DFT results

WMoAl10 (space group P312) was studied in PBEsol+DMFT, where its electronic heat capacity coefficient γ equals 4.90 mJ/(mol K²).

Ti3In (space group P4/mmm) was studied in PBEsol+DMFT, where its electronic heat capacity coefficient γ equals 20.092 mJ/(mol K²).